Task: estimate the r2SCAN+rVV10 result for Cs2Pb2Se3 (space group I213).
Answer: mass per unit volume 4.79 g/cm3, energy above the convex hull of competing phases 86 meV per atom and crystal binding energy relative to isolated atoms 3.16 eV atom⁻¹

Task: estimate the r2SCAN+rVV10 result for Au$_2$Se (space group Pn$\bar{3}$m, cubic).
Answer: mass per unit volume 9.40 g/cm3 and crystal binding energy relative to isolated atoms 3.30 eV atom⁻¹

Q: What does r2SCAN give for BeSc$_2$S$_4$ (space group Fd$\bar{3}$m, cubic)?
A: The mass per unit volume is 2.84 g/cm3, the energy above the convex hull of competing phases is 76 meV per atom and the crystal binding energy relative to isolated atoms is 5.22 eV atom⁻¹.

Q: What does r2SCAN give for KAuSe$_2$ (space group P4/mbm, tetragonal)?
A: The mass per unit volume is 5.86 g/cm3, the energy above the convex hull of competing phases is -51 meV per atom and the crystal binding energy relative to isolated atoms is 3.04 eV atom⁻¹.

Q: What does vdW-DF-cx give for SrIF (space group R$\bar{3}$m, rhombohedral)?
A: The mass per unit volume is 4.46 g/cm3 and the energy above the convex hull of competing phases is 138 meV per atom.

Task: estimate the r2SCAN+rVV10 result for amorphous B59P23Al18 oxide (remark: a learned potential made the glass).
Answer: mass density ρ$_m$ 2.172 g/cm3, tensile modulus 42.6 GPa, mean cationic coordination number ⟨CN⟩ 3.53, mean bond length 1.499 angstrom and formation energy per atom (E$_{form}$) -2.59 eV atom⁻¹

In experiments on SnS (Pnma), the cohesive energy is 682 kJ/mol (heats of formation). In experiments on SnS (herzenbergite, Pnma), the density is 5.16 g/cm³ (measured specific gravity).
Q: What does r2SCAN+rVV10 give for TlI-type SnS?
A: The mass per unit volume is 5.25 g/cm3, the energy above the convex hull of competing phases is 23 meV per atom and the crystal binding energy relative to isolated atoms is 3.77 eV atom⁻¹.

Measurements on TaB2 (hexagonal, P6/mmm) find a density of 12.54 g/cm³ (theoretical density from lattice).
Q: What does r2SCAN give for TaB2 (space group P63/mmc)?
A: The mass per unit volume is 11.52 g/cm3, the mean nearest-neighbor separation is 1.955 angstrom, the cell length a is 3.043 angstrom, the c is 14.57 angstrom and the average distance from the Ta site to its 10 nearest neighbors is 2.411 angstrom.

Task: estimate the r2SCAN+rVV10 result for KBiS2 (space group R-3m).
Answer: mass per unit volume 4.84 g/cm3, energy above the convex hull of competing phases -74 meV per atom and crystal binding energy relative to isolated atoms 3.36 eV atom⁻¹

Task: estimate the r2SCAN result for TaRhZn2 (space group P4mm).
Answer: mass per unit volume 11.66 g/cm3, mean nearest-neighbor separation 2.635 angstrom, cell length a 2.984 angstrom, c 6.632 angstrom and average distance from the Rh site to its 12 nearest neighbors 2.763 angstrom

Q: What does r2SCAN+rVV10 give for IrIn$_{16}$Sb$_{16}$ (space group I$\bar{4}$3m, cubic)?
A: The mass per unit volume is 5.94 g/cm3 and the crystal binding energy relative to isolated atoms is 2.95 eV atom⁻¹.

Q: What does HSE06 give for Be$_7$Cd$_8$SnSi$_{16}$As$_{32}$ (space group I$\bar{4}$, tetragonal)?
A: The mass per unit volume is 4.66 g/cm3 and the energy above the convex hull of competing phases is 77 meV per atom.

Task: estimate the r2SCAN result for In$_3$AlP$_3$Bi (space group Cm, monoclinic).
Answer: mass per unit volume 5.188 g/cm3, mean nearest-neighbor separation 2.527 angstrom, cell length a 14.04 angstrom, lattice parameter b 4.226 angstrom, c 7.373 angstrom and conventional unit-cell parameter β 99.79 deg

Task: estimate the r2SCAN result for TbFe4C (space group P6/mmm).
Answer: mass per unit volume 8.44 g/cm3, energy above the convex hull of competing phases 87 meV per atom and electronic DOS g(E$_F$) 0.36 per eV per atom

Q: What does r2SCAN give for Ba$_2$MgCu$_2$ (space group P4/mbm, tetragonal) (remark: elastically unstable)?
A: The mass per unit volume is 4.62 g/cm3.

Task: estimate the r2SCAN result for InB$_2$As$_3$ (space group I$\bar{4}$m2, tetragonal).
Answer: mass per unit volume 5.589 g/cm3, mean nearest-neighbor separation 2.206 angstrom, cell length a 3.614 angstrom, c 16.43 angstrom and average distance from the In site to its 4 nearest neighbors 2.559 angstrom